Simulation summary

* Aurivillius-phase strontium bismuth niobate in Cmc2₁, at 300 K: r2SCAN cubic forces at classical thermal displacements percent of harmonic 15, four phonon percent of heat carrying phonons scattering 15, tunnelling percent of conductivity 53
* Hf₂MnSi₂ in P4/mbm: r2SCAN resistivity times mean free path along worst axis 27.6 ×10⁻¹⁶ Ω m², spin polarisation of current -14 %
* TiBi2FeO6 in R-3, +3% biaxial strain in the (0001) plane: r2SCAN largest spin moment on one atom 3.673 μB, mean in-plane stress, positive in tension 8.236 GPa
* Al₃As₄In in P-43m, Hᵢ: DD-RSH-CAM transition level above valence band (+1/-1) 1.16 eV, transition level below conduction band (+1/-1) 1.12 eV